- Sr₂LaMn₂O₇ (#107), no spin: rSCAN (remark: doubtful: it includes the strain energy of another functional's geometry) energy relative to the FM-initialized state 1936 meV per Mn atom
- Ba₂MnB₂O₆ (#12), spins alternating (110) planes: vdW-DF-cx (remark: doubtful: it includes the strain energy of another functional's geometry) energy relative to the FM-initialized state -16.67 meV per Mn atom